Simulation summary

When Nb4NiSi (P4/mcc) is calculated with DFT (r2SCAN), the volume per atom is 15.9 Å^3/atom.